Calculated properties

PBEsol gives Fe2Ga (P-3m1) an enthalpy of formation of -0.13 eV/atom. r²SCAN predicts that AlMg5Sc2 (Amm2) has an enthalpy of formation of -0.10 eV/atom. r²SCAN gives CSSc2 (R-3m) an enthalpy of formation of -1.55 eV/atom. r²SCAN+U+rVV10 gives CaCl8Co2Cs (P-1) an enthalpy of formation of -1.55 eV/atom. r²SCAN gives Ga3Lu5 (P63/mcm) (no spin) an enthalpy of formation of -0.55 eV/atom. PET-OMat-S+D3(BJ) (machine-learned potential) predicts that Al4AsPSb2 (R3m) has an enthalpy of formation of -0.21 eV/atom. r²SCAN+D3(BJ)+SOC gives Cd4SeSPo2 (Ama2) (remark: doubtful: it includes the strain energy of another functional's geometry) an enthalpy of formation of -0.47 eV/atom. r²SCAN predicts that Al8Au3Ca3 (C2/m) has an enthalpy of formation of -0.52 eV/atom. RPA@r²SCAN gives AgB2LiO4 (I-4) an enthalpy of formation of -2.00 eV/atom. r²SCAN+rVV10 gives TaS2Br (Cmcm) an enthalpy of formation of -1.04 eV/atom. r²SCAN gives RbLiTiO3 (Cmcm) an enthalpy of formation of -2.72 eV/atom. r²SCAN predicts that Fe6Y12Zn (Im-3) has an enthalpy of formation of 0.06 eV/atom. PBEsol gives MgPb3SeTe3 (R3m) an enthalpy of formation of -0.37 eV/atom. HSE06 gives Sr2AlBiO6 (I4/m) an enthalpy of formation of -2.27 eV/atom. r²SCAN+U predicts that MnO24P6Zr4 (R-3) has an enthalpy of formation of -3.01 eV/atom. r²SCAN predicts that CaGaPd (Pnma) has an enthalpy of formation of -0.77 eV/atom. rev-vdW-DF2 gives SbSe2 (C2/m) an enthalpy of formation of -0.21 eV/atom. BEEF-vdW, with its ensemble's spread predicts that GaSb-I has an enthalpy of formation of -0.18 eV/atom. Measurements on GaSb (F-43m) find a formation enthalpy of -41.84 kJ/mol, or -0.2168 eV/atom (298 K). r²SCAN+rVV10 gives MoSb2 (C2/m) an enthalpy of formation of -0.02 eV/atom. r²SCAN+rVV10 predicts that CsK2InP2 (Ibam) has an enthalpy of formation of -0.50 eV/atom. BEEF-vdW, with its ensemble's spread predicts that cubic NZr has an enthalpy of formation of -1.66 eV/atom. In experiments on NZr (Fm-3m), the formation enthalpy is -87 kcal/mol (298 K). MS0 predicts that Bi2FeSc3Ti3 (P-62m) (remark: doubtful) has an enthalpy of formation of -0.41 eV/atom. r²SCAN+rVV10 gives PuRbS4V (P21/m) an enthalpy of formation of -1.55 eV/atom. r²SCAN+rVV10 predicts that As6Nd2Sr3U (C2/m) has an enthalpy of formation of -1.43 eV/atom.